We ran Boltzmann equation in PET-MAD, on a structure that the potential relaxed and DFT didn't on Cs2CaSnO4 [Pnma] (temperature: 300) and found that its isotropic average of the lattice thermal conductivity κ_l at 300 K from MLP-based BTE calculations is 0.81 W/mK, its κ_L along the highest-κ_L direction (BTE, MLIP, 300 K) is 0.85 W/mK, its lattice thermal conductivity along the least conductive direction at 300 K (BTE, machine-learned potential) is 0.76 W/mK, its ratio of κ_L along the most conductive direction to that along the least conductive at 300 K (Boltzmann transport, ML interatomic potential) is 1.12, its isotropic average of κ_l at 300 K in the absence of isotopic disorder (MLFF-based Boltzmann transport calculation) is 0.82 W/mK and its mean relative phonon linewidth at 300 K (BTE, machine-learning potential) is 5.2 %.
We ran Boltzmann equation in PET-OMat, on a structure that the potential relaxed and DFT didn't on UBa2O5 [C2/c, No. 15] (temperature: 300) and found that its isotropic average of the lattice thermal conductivity κ_l at 300 K from MLP-based BTE calculations is 2.77 W/mK, its κ_L along the highest-κ_L direction (BTE, MLIP, 300 K) is 3.19 W/mK, its lattice thermal conductivity along the least conductive direction at 300 K (BTE, machine-learned potential) is 2.49 W/mK, its ratio of κ_L along the most conductive direction to that along the least conductive at 300 K (Boltzmann transport, ML interatomic potential) is 1.28, its isotropic average of κ_l at 300 K in the absence of isotopic disorder (MLFF-based Boltzmann transport calculation) is 2.77 W/mK and its mean relative phonon linewidth at 300 K (BTE, machine-learning potential) is 3.7 %.
When RhCoZnO4 [Imma, No. 74] (temperature: 300) is calculated with Boltzmann equation in PET-MAD, on a structure that the potential relaxed and DFT didn't, the isotropic average of the lattice thermal conductivity κ_l at 300 K from MLP-based BTE calculations is 43.54 W/mK, the κ_L along the highest-κ_L direction (BTE, MLIP, 300 K) is 45.46 W/mK, the lattice thermal conductivity along the least conductive direction at 300 K (BTE, machine-learned potential) is 41.66 W/mK, the ratio of κ_L along the most conductive direction to that along the least conductive at 300 K (Boltzmann transport, ML interatomic potential) is 1.09, the isotropic average of κ_l at 300 K in the absence of isotopic disorder (MLFF-based Boltzmann transport calculation) is 44.88 W/mK and the mean relative phonon linewidth at 300 K (BTE, machine-learning potential) is 0.4 %.
We ran Boltzmann equation in PET-MAD, on a structure that the potential relaxed and DFT didn't on YCsBr2F2 [P4/mmm, No. 123] (temperature: 300) and found that its isotropic average of the lattice thermal conductivity κ_l at 300 K from MLP-based BTE calculations is 1.88 W/mK, its κ_L along the highest-κ_L direction (BTE, MLIP, 300 K) is 2.41 W/mK, its lattice thermal conductivity along the least conductive direction at 300 K (BTE, machine-learned potential) is 0.83 W/mK, its ratio of κ_L along the most conductive direction to that along the least conductive at 300 K (Boltzmann transport, ML interatomic potential) is 2.90, its isotropic average of κ_l at 300 K in the absence of isotopic disorder (MLFF-based Boltzmann transport calculation) is 1.88 W/mK and its mean relative phonon linewidth at 300 K (BTE, machine-learning potential) is 5.0 %.